DFT results

formula & symmetry & functional & 4p orbital population per Ge atom (occupied states) & band center ε_4p − E_F of occupied Ge states [eV] \\
\hline
orthorhombic Y3Rh4Ge4 & No. 71 & r²SCAN & 2.8 & -3.20 \\